PBEsol+DMFT predicts that CrTi₂HfN₄ (R3m) (under 2 GPa) has a largest screened d-shell local moment in the paramagnetic phase of 1.830 Bohr magnetons and a maximum instantaneous local moment of a d shell of 2.387 Bohr magnetons.
PBEsol+DMFT predicts that delafossite PdCoO2 (R-3m) has a largest screened d-shell local moment in the paramagnetic phase of 0.095 Bohr magnetons and a maximum instantaneous local moment of a d shell of 1.030 Bohr magnetons.
PBEsol+DMFT predicts that Nb₂Mn₂FeAl (Cmcm) has a largest screened d-shell local moment in the paramagnetic phase of 1.010 Bohr magnetons, a maximum instantaneous local moment of a d shell of 2.228 Bohr magnetons and a mass enhancement factor of 2.248.
PBEsol+DMFT predicts that VH₄O₂Cl₂ (C2/m) (remark: not the ground state) has a largest screened d-shell local moment in the paramagnetic phase of 2.958 Bohr magnetons and a maximum instantaneous local moment of a d shell of 3.032 Bohr magnetons.
PBEsol+DMFT gives the TaPd₈(100) surface (I4/mmm) (8.2 Å thick layer) a largest screened d-shell local moment in the paramagnetic phase of 0.044 Bohr magnetons, a maximum instantaneous local moment of a d shell of 0.730 Bohr magnetons and a mass enhancement factor of 1.049.
PBEsol+DMFT predicts that TiIr4Al5 (P4/mmm) has a largest screened d-shell local moment in the paramagnetic phase of 0.288 Bohr magnetons, a maximum instantaneous local moment of a d shell of 1.649 Bohr magnetons and a mass enhancement factor of 1.169.
PBEsol+DMFT predicts that Mg₃Ir₂RuIn₃ (P6̄2m) has a largest screened d-shell local moment in the paramagnetic phase of 0.230 Bohr magnetons, a maximum instantaneous local moment of a d shell of 1.323 Bohr magnetons and a mass enhancement factor of 1.104.
PBEsol+DMFT gives LN-type ZnTiO₃ (under biaxial strain of +1.5% in the (0001) plane) a largest screened d-shell local moment in the paramagnetic phase of 0.000 Bohr magnetons and a maximum instantaneous local moment of a d shell of 1.165 Bohr magnetons.
PBEsol+DMFT predicts that SrCaNi4F12 (C2/m) (+1% biaxial strain in the (001) plane) has a largest screened d-shell local moment in the paramagnetic phase of 1.935 Bohr magnetons and a maximum instantaneous local moment of a d shell of 1.951 Bohr magnetons.
PBEsol+DMFT predicts that LaRuPbSi (P2₁/m) (under uniaxial strain of +1% in the [010] direction) has a largest screened d-shell local moment in the paramagnetic phase of 0.078 Bohr magnetons, a maximum instantaneous local moment of a d shell of 1.452 Bohr magnetons and a mass enhancement factor of 1.057.
PBEsol+DMFT gives sodium substituting for nickel in L12 Ni₃Fe (Pm3̄m) (1 in every 24 substituted) a largest screened d-shell local moment in the paramagnetic phase of 2.597 Bohr magnetons and a maximum instantaneous local moment of a d shell of 2.785 Bohr magnetons.
PBEsol+DMFT predicts that Co₂Cu₄AgPt (Pmm2) has a largest screened d-shell local moment in the paramagnetic phase of 1.561 Bohr magnetons and a maximum instantaneous local moment of a d shell of 1.816 Bohr magnetons.
PBEsol+DMFT predicts that NaNbO2 (R3m) has a largest screened d-shell local moment in the paramagnetic phase of 0.048 Bohr magnetons and a maximum instantaneous local moment of a d shell of 1.509 Bohr magnetons.
PBEsol+DMFT gives a neutral S-on-Mo antisite in WMo2SnS8 (P-6m2) (48-atom cell) a largest screened d-shell local moment in the paramagnetic phase of 0.185 Bohr magnetons and a maximum instantaneous local moment of a d shell of 1.758 Bohr magnetons.
PBEsol+DMFT predicts that YAuNi (Imma) has a largest screened d-shell local moment in the paramagnetic phase of 0.050 Bohr magnetons, a maximum instantaneous local moment of a d shell of 1.014 Bohr magnetons and a mass enhancement factor of 1.145.
PBEsol+DMFT predicts that MnAl (Pm3̄m) (under biaxial strain of +1% in the (110) plane) has a largest screened d-shell local moment in the paramagnetic phase of 2.521 Bohr magnetons and a maximum instantaneous local moment of a d shell of 2.937 Bohr magnetons.